Calculated properties

Ba<sub>2</sub>BiSbO<sub>6</sub> (R-3) by hybrid DFT (HSE06) => E<sub>form</sub> -2.04 eV/atom